Crystal & Symmetry & Theory & Result \\
\hline
Pd4Pt2Cu3 & C2/m, no. 12 & r²SCAN & DOS at the Fermi level (SOC included) 1.02 per eV per atom \\
BaPdScSe3 & Pnma, no. 62 & r²SCAN+rVV10 & DOS-weighted average of E − EF over occupied Se 4p states -2.88 eV \\